compound	space group	theory	occupation n_3d per Ti atom	occupied Ti 3d band center relative to the Fermi level [eV]	occupation n_4d per Pd atom	occupied Pd 4d band center relative to the Fermi level [eV]	occupation n_4d per Ag atom	occupied Ag 4d band center relative to the Fermi level [eV]
TiPdAgAl	F-43m	r2SCAN	2.9	-1.89	9.3	-3.74	9.7	-5.80